When V7Ru [I4/mmm] is calculated with SOGGA11, the unit cell volume is 224.2 Å³ and the number of atoms in the cell is 16. When Ag2CuF4 [Cmce] is calculated with SevenNet-0 (machine-learned potential) (remark: doubtful: it relaxed to a cell whose proportions differ from the given one's by over 8%), the conventional cell volume is 455.0 Å³ and the number of formula units Z is 4.